DFT results

YNbCo₂Ge₄ (Immm) / the learned potential PET-OMATPES (at r2SCAN's structures) / MLIP formation energy -0.469 eV per atom / ΔE vs. the mixture or the other trial (MLIP) 42 meV per atom / P_MLIP (DFT cell) 0.4 GPa
Hf₃Pt₄ (R-3) / the learned potential PET-MAD (at r2SCAN's structures) / MLIP formation energy -1.160 eV per atom / ΔE vs. the mixture or the other trial (MLIP) 39 meV per atom / P_MLIP (DFT cell) -0.2 GPa